With DFT-PBEsol, we obtain for cubic AgCu2In [#216] a unit cell volume (Z = 4) of 241.0 Å³.
Calculations on cubic BaNbO6SrZr [#216] with DFT-PBE yield a volume of the unit cell (Z = 4) of 578.2 Å³ and a volume per atom of 14.46 Å³.
Calculations on tetragonal Mg6MnNiO8 [#123] with PBE+U yield a volume of the conventional unit cell of 157.0 Å³ and a number of formula units Z of 1.
With DFT-HSE06, we obtain for cooperite (PtS) a cell volume of 74.52 Å³, a number of formula units Z of 2 and a volume per atom of 18.63 Å³.
Calculations on orthorhombic B2NiTa [#62] with DFT-r2SCAN yield a cell volume of 151.5 Å³ and a number of atoms in the cell of 16.
With GFN1-xTB (tight binding), we obtain for rhombohedral Br3Cu [#166] a unit cell volume (hexagonal axes) of 314.7 Å³ and a number of formula units Z of 3.
With PET-OMAD-S+D3(BJ) (machine-learned potential), we obtain for cubic Br6Cs2KY [#225] a unit cell volume (Z = 4) of 1495 Å³.
Calculations on monoclinic InO9P3 [#9] with r2SCAN+rVV10 yield a unit-cell volume (52 atoms) of 673.9 Å³.
With r2SCAN+U, we obtain for hexagonal Cl6LaPu [#174] a unit cell volume of 210.5 Å³, a number of atoms in the cell of 8 and a volume per atom of 26.31 Å³.
Calculations on MgZnO2 [Cm] with DFT-PBEsol yield a unit cell volume of 189.2 Å³ and a number of atoms in the cell of 16.
With DFT-r2SCAN, we obtain for tetragonal AsS4Sc4 [#87] a cell volume of 364.1 Å³, a number of atoms in the cell of 18 and a volume per atom of 20.23 Å³.
Calculations on NiAu2Ga [Pmmm] with DFT-PBEsol yield a volume of the unit cell (4 atoms) of 59.49 Å³.